Computed values

PBEsol gives an Al dopant on a Ga site in tetragonal MnGaGe (P4/nmm) (1 in every 8 substituted) a mean density of states in a window of roughly ±0.4 eV centred on EF of 0.582 states/eV per atom, a spin polarization around the Fermi energy of -40.00 %, a net μ_spin per cell of 13.69 Bohr magnetons and a largest atomic spin magnetic moment of 1.837 Bohr magnetons.
r2SCAN predicts that orthorhombic Zr2Rh2Zn (Immm) has an EFG tensor eigenvalue Vzz for Zn of 9.28 ×10²¹ V/m², a ηQ(Zn) of 0.72, a magnitude of CQ(Zn) of 27.4 MHz and a frequency of the uppermost Zn NQR line of 7.57 MHz.
r2SCAN predicts that tetragonal RaPb2AtF5 (P4/nmm) has an energy above the convex hull of 0.0 meV per atom, a ρ of 8.16 g/cm³ and a SOC-corrected formation energy of -2.685 eV/atom.
r2SCAN shifted to the HSE06 gap predicts that Tl2Ra2Cu2HgO8 (I4mm) has an index of refraction at 589 nm for light polarized perpendicular to the c-axis of 2.70 and a refractive index for 589 nm light polarised parallel to the c-axis of 2.20.
r2SCAN gives Nb5Ir (Cmmm) a reflectance at a wavelength of 450 nm of 63 %, a reflectance at a wavelength of 550 nm of 65 %, a reflectance at a wavelength of 633 nm of 65 % and a reflectance at a wavelength of 650 nm of 65 %.
r2SCAN+rVV10 gives trigonal KGaThBr6 (P-31c) a hole effective mass mh* in the (001) plane of 20 mₑ.
r2SCAN+rVV10 predicts that monoclinic RbAgLaBr5 (C2/c) has a formation enthalpy of -1.69 eV/atom.
r2SCAN gives orthorhombic Mn2Pt3Cu (Pmmm) a g(EF) of 0.34 per eV per atom.
r2SCAN predicts that a neutral Zr-on-Zn antisite (next to 4 Al, 4 Zn and 4 Zr) in Zr2Zn3Al3 (Pmmm) (32-atom cell) has a mean density of states in a window of roughly ±0.4 eV centred on EF of 0.348 states/eV per atom.
r2SCAN gives hexagonal Sc2MnZn3 (P6_3/mmc) a hyperbolic window width of 0.00 eV and an average interband ε₂ between 800 and 2500 nm of 35.
r2SCAN predicts that monoclinic CaSnO3 (calcium stannate) (P2_1/c) has a ⟨q_Bader⟩(Ca) of 1.60 e, a ⟨q_Bader⟩(Sn) of 2.53 e and a ⟨q_Bader⟩(O) of -1.38 e.
r2SCAN gives tetragonal La2Ag2In (P4/mbm) a ratio of absorption cross-section to particle volume for a small sphere suspended in water at wavelengths of 400 to 700 nm of 20 μm²/μm³ and a ratio of absorption cross-section to particle volume for a small sphere suspended in water at wavelengths of 700 to 1350 nm of 6.6 μm²/μm³.
r2SCAN predicts that Mg16FeAl12 (R3m) has a Mg–Fe nearest-neighbor distance of 2.61 angstrom, a nearest-neighbour Al–Al distance of 2.62 angstrom, a Mg–Al nearest-neighbor distance of 2.86 angstrom and a nearest-neighbour Mg–Mg distance of 2.97 angstrom.
r2SCAN predicts that PdCu on a SiGe(110) substrate has a γ_int of -0.80 J m-2.
r2SCAN predicts that largely disordered Ba3Zr on a-ZrO2, interfacial oxygen 7 nm⁻² (remark: a learned potential made the glass) has a vacuum work function of the electrode cleaved from the insulator of 2.651 eV.
r2SCAN predicts that MgHfN2 (Pnma) (at 300 K) has an a-axis phonon thermal conductivity κph of 18 W m-1 K-1, a κL along b of 37 W m-1 K-1 and a κL along c of 15 W m-1 K-1.